| Formula | Space group | System | Method | Remark | Result |
|---|---|---|---|---|---|
| Sc2Co6B | I4/mmm | - | r²SCAN | - | incompressibility 157 GPa |
| CuAl₃As₂Se₂ | P4̄m2 | - | AFQMC on cohesion (with the RPA's size correction) | - | AFQMC atomization energy per atom 3.90 eV/atom; correlation fraction of the cohesive energy (E_coh^corr/E_coh) 40 % |
| Ba2LaInSe5 | Cmc21 | - | r2SCAN+rVV10 and r2SCAN | - | strongest infrared line wavenumber 141 cm-1; integrated molar absorption coefficient of the strongest IR band 361 km/mol; IR intensity summed over all modes 1905 km/mol; maximum polar-mode LO frequency ω_LO 244 cm-1 |
| AgMgSbO₄ | I4̄ | - | MACE-MPA-0 (machine-learned potential) | - | lowest optical phonon frequency at Γ (imaginary shown as negative) 46.90 cm-1 |
| Zr8OsRu | P-1 | +1.6% uniaxial strain along [001], other dimensions held | PET-OMat-S (machine-learned potential) | - | E(ε) − E(0) 3.036 meV/atom; uniaxial normal stress (compression negative) 2.834 GPa |
| Ag3Zn8Ga2 | R-3m | - | r²SCAN | - | spectral extent of optical hyperbolicity 0.00 eV; average interband ε₂ between 800 and 2500 nm 69 |
| LaY₇O₁₂ | I2₁2₁2₁ | La 3d core level, reference: fcc lanthanum, in space group 225 | r²SCAN | - | initial-state shift -4.32 eV |
| Tl₂CeSe₃ | P2₁/m | - | HSE06 | - | calculated smallest direct gap 1.13 eV |
| RbAu(SeO₄)₂ | C2/m | - | r²SCAN | - | linear pressure coefficient of E_g 7.9 meV/GPa; calculated bandgap volume deformation potential α_V -0.16 eV; calculated change in the smallest direct energy gap per unit volumetric strain -0.20 eV; bulk modulus B 20.2 GPa |
| Co₃Ru | I4/mmm | - | r2SCAN + spin-orbit coupling | - | spin magnetization 1.75 T |
| CsAlH₅As₃O₁₂ | Cc | - | r²SCAN | - | electronic band gap at the r2SCAN level without SOC 4.52 eV |
| TiSiO₄ | I4̄ | biaxial ε_∥ = +1%, (001) plane | PBEsol | - | lowest optical phonon frequency at Γ (imaginary shown as negative) 39.22 cm-1 |
| LaCu₂Si | P6₃/mmc | - | r²SCAN | - | V_zz at the La nucleus -5.88 ×10²¹ V/m²; EFG asymmetry parameter η at the La site 0.00; magnitude of C_Q(La) 29.3 MHz; highest ν_NQR(La) 6.28 MHz; V_zz at the Cu nucleus 4.38 ×10²¹ V/m²; EFG asymmetry parameter η at the Cu site 0.00 |
| HfTiAu4 | P4/mmm | - | r²SCAN | - | G 46.1 GPa; Young's modulus 126 GPa; ν 0.37; crystallographic density D_x 15.9 g cm⁻³; bulk modulus B 160 GPa; universal anisotropy factor A_U 8.1 |
| C₂₀H₁₄ClNO₂ | P1̄ | - | r2SCAN+rVV10 | - | electron DOS mass m_de 9.5 mₑ; CB effective density of states at 300 K 7.3e+20 per cm³; ΔE to next CB 0.01 eV; effective mass of holes 10 mₑ; effective hole mass for density of states calculations 7.6 mₑ; valence-band effective DOS at 300 K 5.2e+20 per cm³ |
| Mo₃₂OS₆₃ | P3m1 | - | r2SCAN+rVV10 | - | calculated band gap 1.02 eV |
| K₂LiIrF₆ | Fm3̄m | - | r²SCAN | - | distance to the convex hull 0.0 meV/atom; E_coh 4.14 eV/atom; crystallographic density D_x 4.96 g cm⁻³; formation energy per atom including spin-orbit coupling -2.581 eV/atom |
| Cs₃AuI₂ | I4/mmm | - | rev-vdW-DF2 | - | m_e* 0.55 mₑ |
| SrYCuS₃ | Pnma | T/K = 300 | r²SCAN | - | median v_g (heat carriers, highest-κ direction) 1.9 km s⁻¹; median lifetime of the phonons responsible for heat conduction along the easiest heat-flow direction 7.7 ps |
| MgZn2-type KNa₂ | - | neutral Na-on-K antisite, 36-atom simulation cell | HSE06 | - | D(E) averaged from about 0.4 eV below to about 0.4 eV above E_F 0.513 states/eV per atom |
| Bi₂CdF₁₂ | P1̄ | - | r2SCAN+rVV10 shifted to the HSE06 gap | - | long-wavelength refractive index 1.61; high-frequency dielectric constant 2.61; 589 nm refractive index 1.64; Δn (long-wavelength limit) 0.019; birefringence (λ = 589 nm) 0.020; Abbe number V_d 32 |
| Cs₂MoI₄Cl₂ | P1̄ | - | r2SCAN+U+rVV10 | - | electron DOS mass m_de 1.4 mₑ; CB effective density of states at 300 K 4e+19 per cm³; splitting between the lowest CB and the next like-spin CB 2.07 eV; energy separation to the opposite-spin conduction band minimum 2.99 eV; effective mass of holes 1.5 mₑ; effective hole mass for density of states calculations 3.7 mₑ |
| a-Ge₂₄Se₆₀S₁₆ | - | - | r2SCAN+rVV10 | a learned potential made the glass | dielectric constant (electronic part) 5.67; static dielectric constant 7.38 |
| Cu3VSe4 | P-43m | - | r²SCAN | - | V/N 21.7 Å3/atom |
| HgPbS₂ | P4̄m2 | - | N12 | without LO-TO splitting | ω_max(Γ) 245 cm-1 |
| C₁₄H₂₀O₄ | P1̄ | - | r2SCAN+rVV10 | - | shortest H–O distance 0.98 Å; shortest C–H distance 1.09 Å; shortest C–O distance 1.22 Å; nearest-neighbour C–C distance 1.52 Å |
| Ca2CrO4Cl | Pbcm | - | r2SCAN+U | - | net magnetic moment μ 0.12 μ_B/atom |
| BiMgO₃ | Pnma | - | r²SCAN | - | crystallographic density D_x 7.86 g cm⁻³ |
| In₂Ag₄BiSb | Amm2 | - | PET-OMAD-S (machine-learned potential) | - | E_f 0.03 eV/atom |
| C40 VSi₂ | P6₂22 | +1.5% shear deformation between [112̄0] and [11̄00] | LDA (VWN) | - | D(E) averaged from about 0.2 eV below to about 0.2 eV above E_F 0.583 states/eV per atom |
| MoTeSe | R3m | - | r2SCAN and r2SCAN+rVV10 | - | maximum polar-mode LO frequency ω_LO 325 cm-1 |
| TiMoCN | I4̄m2 | fixed TiNbCN cell | r²SCAN | - | D(E) averaged from about 0.2 eV below to about 0.2 eV above E_F 0.605 states/eV per atom |